Computed values

Calculations on the Hᵢ–Si_Zr pair in monoclinic zirconium(IV) oxide [#14] with HSE06 (remark: a level of Si_Zr–H_i may be missing) yield a defect magnetic moment μ in the q = +1 state of 0 Bohr magnetons and a defect magnetic moment μ in the q = -1 state of 0 Bohr magnetons.